Calculations on Ca6Ni5O15 (space group P21) with r²SCAN+U and HSE06 yield a maximum e_33 over all directions of 0.26 C m⁻², a largest longitudinal piezoelectric charge coefficient of 1.8 pC/N, a maximum shear piezoelectric response d_shear of 2.8 pC/N, an absolute hydrostatic piezoelectric constant d_h of 0.4 pC/N, a maximum longitudinal g coefficient of 17.7 mV m/N and a largest squared thickness coupling factor of 0.3 %. With r²SCAN+rVV10, we obtain for a Re-on-Ni substitution (Re_{Ni}) in hexagonal perovskite BaNiO3 (1 out of 6) a total spin magnetic moment of the cell of 3 Bohr magnetons and a max. atomic spin moment m_s of 1.163 Bohr magnetons. With r2SCAN, we obtain for ZnInGaSe2S2 (space group P1) a position of the strongest Raman peak of 166 cm-1, a percentage share of the strongest Raman line in the spectrum's area of 38, a scattering efficiency of the most intense Raman band of 1400 ×10⁻⁹ per cm per sr, a Raman efficiency summed over all modes of 3600 ×10⁻⁹ per cm per sr and an isotropic average of the electronic dielectric tensor of 6.03. Calculations on RaCuFeCmO5 (space group P4mm) with HSE06 yield a largest site-projected moment magnitude in the curium atomic spheres of 6.52 Bohr magnetons, a maximum absolute site-projected moment within Fe spheres of 3.75 Bohr magnetons, a maximum absolute site-projected moment within Cu spheres of 0.68 Bohr magnetons and a maximum absolute site-projected moment within O spheres of 0.24 Bohr magnetons. Calculations on Lu4Rh7Ge6 (space group Im-3m) with r2SCAN yield a principal component of the electric field gradient at the lutetium site of 30.1 ×10²¹ V/m², a lutetium electric field gradient (EFG) asymmetry parameter of 0.00, a magnitude of the Lu quadrupole coupling constant of 2544 MHz, a max. NQR freq. (Lu) of 545 MHz, a principal component of the electric field gradient at the germanium site of 2.16 ×10²¹ V/m² and a germanium electric field gradient (EFG) asymmetry parameter of 0.00. Calculations on the Er3Si5/CdSe (0001) metal-semiconductor junction with r2SCAN yield an interfacial energy of -1.14 J/m^2. Calculations on Ir13Al12Si16 (space group Pm-3m) with r2SCAN yield a mass per unit volume of 8.82 g/cc, an atomisation energy per atom of 5.79 eV atom⁻¹ and an electronic DOS g(E_F) of 0.28 per eV per atom. With r²SCAN+rVV10, we obtain for Ca5Sn2As6 (space group Pbam) a mean Ca Bader volume of 14.5 Å^3, a mean Sn Bader volume of 23.3 Å^3 and a mean As Bader volume of 35.4 Å^3. Calculations on the (11-21) facet of Zr3Fe3GaGe2 (space group P-62m) (2 Ge termination above 2 Zr and, on the other side, FeGa termination above Zr) with r2SCAN yield a mean surface excess energy per unit area of 1.78 J/m^2 and an average tensile surface stress (τ_11 + τ_22)/2 of 1.6 N/m. Calculations on BaNi3Ge2 (space group C2/m) with r2SCAN yield a σ_abs/V for a small spherical nanoparticle in water at λ = 400–700 nm of 25 μm²/μm³ and a σ_abs/V for a small spherical nanoparticle in water at λ = 700–1350 nm of 6.4 μm²/μm³. With r2SCAN, we obtain for Ba2Zn3Ga (space group Cm) a real part of the relative permittivity at 633 nm of -2.1 and an imaginary part of the dielectric constant at a wavelength of 633 nm of 17. With r²SCAN + SOC, we obtain for Cs5GaBr6 (space group C2/m) a spin splitting of the valence band of 0.00 meV, a coefficient α of the SOC-induced valence-band spin splitting of 0.00 eV Å, a spin splitting of the conduction band of 0.00 meV and a conduction band spin splitting parameter α_c of 0.00 eV Å.